CuTa2Sb3 in P-4m2
functional: r²SCAN
cell volume V: 118.1 Å³
number of atoms in the cell: 6

Ti2CrB2 in P4/mbm
functional: r²SCAN
unit cell volume: 107.5 Å³
number of formula units Z: 2
volume per atom: 10.75 Å³

Al2AsP in I-42d
functional: r2SCANh
unit cell volume: 345.3 Å³
number of formula units Z: 4

Tm2ZrNi2 in Pnnm
functional: r²SCAN
unit-cell volume (20 atoms): 406.0 Å³

Si3C in P-4m2
functional: GGA-PBEsol
volume of the unit cell (4 atoms): 58.23 Å³

anti-K2NiF4-type Ba4Bi2O
functional: MACE-MPA-0 (machine-learned potential)
cell volume: 538.3 Å³
number of formula units Z: 2
volume per atom: 38.45 Å³

Mg3MoO6 in R3
functional: GGA-PBEsol
volume of the unit cell (hexagonal axes): 314.3 Å³
number of formula units Z: 3

MgHg5S2Te4 in P3m1
functional: r²SCAN
unit cell volume: 382.8 Å³
number of formula units Z: 1

LaN2 in Fm-3m
functional: r2SCAN-L
conventional cell volume: 199.0 Å³
number of formula units Z: 4

In4AlAsSb4 in R3m
functional: PET-OMat-S (machine-learned potential)
unit cell volume (hexagonal axes): 1014 Å³
number of formula units Z: 3
volume per atom: 33.80 Å³

Ta2WSi2 in P4/mbm
functional: r²SCAN
cell volume V (Z = 2): 151.5 Å³

Ta2Mo2Ge3Si5 in Amm2
functional: GGA-PBEsol
cell volume V: 346.5 Å³
number of formula units Z: 2

MnP-type nickel monogermanide
functional: GGA-PBE
volume of the unit cell (8 atoms): 111.3 Å³

In2Ta2NbSe6 in R32
functional: r2SCAN+rVV10
unit cell volume (hexagonal axes, Z = 3): 773.9 Å³

Pb4STe3 in C2/m
functional: GGA-PBEsol
unit-cell volume: 498.1 Å³
number of formula units Z: 2
volume per atom: 31.13 Å³

Na2HfZr3N6 in Cm
functional: GGA-PBEsol
volume of the conventional unit cell: 303.6 Å³
number of atoms in the cell: 24